At the r2SCAN+rVV10 with HSE06 band edges level, the orthorhombic BiVO<sub>4</sub>(010)/orthorhombic YScO<sub>3</sub>(110) heterojunction shows a valence offset (film less substrate) of -0.31 eV and a conduction offset (film less substrate) of -3.06 eV.
At the r2SCAN+rVV10 with HSE06 band edges level, the orthorhombic RuGa<sub>2</sub>(111)/hexagonal Si<sub>3</sub>N<sub>4</sub>(10-10) heterojunction shows a valence offset (film less substrate) of 2.43 eV and a conduction offset (film less substrate) of -2.77 eV.
At the r2SCAN+rVV10 with HSE06 band edges level, P42/nmc HfO2(100) on Immm RbO(001) shows a valence offset (film less substrate) of -4.38 eV and a conduction offset (film less substrate) of -1.57 eV.
At the r2SCAN+rVV10 with HSE06 band edges level, the orthorhombic Ta<sub>3</sub>N<sub>5</sub>(001)/orthorhombic InS(100) heterojunction shows a valence offset (film less substrate) of 0.250 eV and a conduction offset (film less substrate) of 0.598 eV.
According to r2SCAN+rVV10 with HSE06 band edges, I41/a ZrGeO4(001) on P3121 GeO2(10-11) has a valence offset (film less substrate) of -0.0771 eV and a conduction offset (film less substrate) of 0.313 eV.
At the r2SCAN+rVV10 with HSE06 band edges level, the orthorhombic FeP<sub>2</sub>(010)/monoclinic ScAl<sub>3</sub>N<sub>4</sub>(010) [wurtzite (11-20)] heterojunction, fit 2 shows a valence offset (film less substrate) of 1.76 eV and a conduction offset (film less substrate) of -1.66 eV.
At the r2SCAN+rVV10 with HSE06 band edges level, the rhombohedral AlF<sub>3</sub>(01-12)/cubic Li<sub>2</sub>S(111) heterojunction shows a valence offset (film less substrate) of -8.46 eV and a conduction offset (film less substrate) of -2.04 eV.
At the r2SCAN+rVV10 with HSE06 band edges level, the orthorhombic Sr<sub>2</sub>Si(100)/cubic HfO<sub>2</sub>(111) heterojunction shows a valence offset (film less substrate) of 4.75 eV and a conduction offset (film less substrate) of 0.11 eV.
At the r2SCAN+rVV10 with HSE06 band edges level, the monoclinic AlNbO<sub>4</sub>(001)/hexagonal CdS(10-10) heterojunction shows a valence offset (film less substrate) of -2.35 eV and a conduction offset (film less substrate) of 0.570 eV.
At the r2SCAN+rVV10 with HSE06 band edges level, the cubic CdS(110)/cubic PbS(100) heterojunction, fit 3 shows a valence offset (film less substrate) of -1.05 eV and a conduction offset (film less substrate) of 0.617 eV.
According to r2SCAN+rVV10 with HSE06 band edges, I41/amd CaCrO4(110) on P4/nmm SrHBr(001) has a valence offset (film less substrate) of -2.00 eV and a conduction offset (film less substrate) of -3.21 eV.
At the r2SCAN+rVV10 with HSE06 band edges level, the hexagonal GaS(0001)/cubic ZrO<sub>2</sub>(111) heterojunction shows a valence offset (film less substrate) of 1.13 eV and a conduction offset (film less substrate) of -1.59 eV.
At the r2SCAN+rVV10 with HSE06 band edges level, Pca21 PtGeSe(010) on Pnma BaCeO3(010) shows a valence offset (film less substrate) of 0.358 eV and a conduction offset (film less substrate) of -2.64 eV.
At the r2SCAN+rVV10 with HSE06 band edges level, the orthorhombic Rb<sub>2</sub>P<sub>3</sub>(001)/cubic InSb(100) heterojunction shows a valence offset (film less substrate) of -0.40 eV and a conduction offset (film less substrate) of 0.87 eV.
At the r2SCAN+rVV10 with HSE06 band edges level, the cubic MgSe(100)/orthorhombic Li<sub>2</sub>PdO<sub>2</sub>(001) heterojunction shows a valence offset (film less substrate) of 1.50 eV and a conduction offset (film less substrate) of 0.786 eV.
According to r2SCAN+rVV10 with HSE06 band edges, the rhombohedral Bi<sub>2</sub>Te<sub>3</sub>(0001)/cubic TlBr(110) heterojunction has a valence offset (film less substrate) of 0.204 eV and a conduction offset (film less substrate) of -1.38 eV.
At the r2SCAN+rVV10 with HSE06 band edges level, the trigonal BaMg<sub>2</sub>P<sub>2</sub>(10-11)/hexagonal SrTa<sub>4</sub>O<sub>11</sub>(11-22) heterojunction shows a valence offset (film less substrate) of 3.46 eV and a conduction offset (film less substrate) of 0.31 eV.
At the r2SCAN+rVV10 with HSE06 band edges level, the orthorhombic RuGa<sub>2</sub>(001)/cubic SrF<sub>2</sub>(111) heterojunction shows a valence offset (film less substrate) of 6.12 eV and a conduction offset (film less substrate) of -2.36 eV.
According to r2SCAN+rVV10 with HSE06 band edges, the orthorhombic MoO<sub>3</sub>(100)/hexagonal LaSeF(10-10) heterojunction has a valence offset (film less substrate) of -2.44 eV and a conduction offset (film less substrate) of -1.69 eV.
At the r2SCAN+rVV10 with HSE06 band edges level, the orthorhombic InGaN<sub>2</sub>(100) [wurtzite (11-20)]/cubic ZnS(110) heterojunction shows a valence offset (film less substrate) of 0.0884 eV and a conduction offset (film less substrate) of -1.72 eV.
According to r2SCAN+rVV10 with HSE06 band edges, the tetragonal MgF<sub>2</sub>(100)/monoclinic GdTaO<sub>4</sub>(010) heterojunction (remark: 4f levels left out) has a valence offset (film less substrate) of -2.17 eV and a conduction offset (film less substrate) of 1.85 eV.
According to r2SCAN+rVV10 with HSE06 band edges, the orthorhombic Si<sub>2</sub>CN<sub>4</sub>(100)/tetragonal AgInTe<sub>2</sub>(001) heterojunction has a valence offset (film less substrate) of -2.08 eV and a conduction offset (film less substrate) of 2.90 eV.
According to r2SCAN+rVV10 with HSE06 band edges, the cubic CeO<sub>2</sub>(110)/cubic AlAs(110) heterojunction has a valence offset (film less substrate) of -2.51 eV and a conduction offset (film less substrate) of -1.01 eV.
At the r2SCAN+rVV10 with HSE06 band edges level, the orthorhombic GaO<sub>2</sub>H(100)/hexagonal MgTe(10-10) heterojunction shows a valence offset (film less substrate) of -3.22 eV and a conduction offset (film less substrate) of -0.813 eV.